DFT results

Formula	Theory	Total spin moment per formula unit [μB]
C15 Fe2Y	PBE+D3	2.93